Computed values

* gallium(III) nitride, indium-on-gallium substitution neighboring a carbon-on-nitrogen substitution (In_Ga–C_N): DFT-r2SCAN transition level above valence band (0/-1) 0.62 eV
* monoclinic zirconium dioxide, calcium-on-zirconium substitution neighboring a carbon-on-oxygen substitution (Ca_Zr–C_O): DFT-r2SCAN (remark: the host may rearrange around C_O–Ca_Zr(+2)) transition level above valence band (+4/+2) 1.92 eV